Computed values

BaPo (space group P63/mmc), temperature: 900, bands: hse06, carriers: electrons, doping: 19 by strained cells' levels (r2SCAN, without spin-orbit coupling) → conduction-band deformation potential 2.7 eV
ErPdCu$_4$ (space group No. 216) by r2SCAN → Er 5d electron count per atom (filled states) 2.4, mean energy of the filled erbium 5d states measured from the Fermi level -2.94 eV, Pd 4d electron count per atom (filled states) 9.4, mean energy of the filled palladium 4d states measured from the Fermi level -2.83 eV, Cu 3d electron count per atom (filled states) 9.7, mean energy of the filled copper 3d states measured from the Fermi level -3.24 eV
Na$_3$VS$_3$Se (space group No. 160), using the Ag$_3$VS$_3$Se cell parameters by HSE06 → theoretical E$_g$^dir 3.059 eV
Ti$_4$AuSiC$_2$ (space group No. 187) by r2SCAN → density of states at the Fermi energy 0.54 per eV per atom
monoclinic Lu$_2$O$_3$ (space group No. 12) by r2SCAN → magnetic moment per atom 0.00 μ_B/atom
amorphous Si-Y-O (cation ratio Si:Y = 90:10) by r2SCAN+rVV10 (remark: a learned potential made the glass; the cells have voids; this method failed its lab check; its conductivities tend to be low) → κ$_{AF}$(600 K) 1.03 W m-1 K-1
CaRh$_2$O$_4$ (space group No. 62), T/K = 600 by r2SCAN → frequency at which the normalised accumulated lattice thermal conductivity for 100 nm crystallites reaches 50% 110 cm⁻¹, frequency at which the normalised accumulated lattice thermal conductivity for 100 nm crystallites reaches 90% 277 cm⁻¹
KZnPuSe3 (space group Cmcm) by r2SCAN+rVV10 → effective density of states for holes at T = 300 K 3.9e+19 cm⁻³, splitting between the top valence band and the next same-spin band 0.09 eV, energy offset to the valence-band maximum of the other spin channel 1.26 eV
AgSc$_5$Se$_8$ (space group No. 216) by r2SCAN+rVV10 → electron DOS effective mass 1.3 mₑ, effective conduction band density of states (300 K) 3.6e+19 cm⁻³, energy separation between the two lowest conduction bands 0.00 eV, m$_h$ 1.3 mₑ, hole density-of-states effective mass 3.6 mₑ, effective density of states for holes at T = 300 K 1.7e+20 cm⁻³
NaZnAl$_2$N$_3$ (space group No. 58) by r2SCAN → magnetic moment per atom 0.00 μ_B/atom
SbAsTeSe2 (space group R3m) by HSE06 → theoretical energy band gap 0.48 eV
Ta5Nb6Sb (space group Immm) by r2SCAN → N_5d(E$_F$) of Ta in states/(eV·Ta atom) 0.96, N_4d(E$_F$) of Nb in states/(eV·Nb atom) 1.14, N_5s(E$_F$) of Sb in states/(eV·Sb atom) 0.060, N_5p(E$_F$) of Sb in states/(eV·Sb atom) 0.18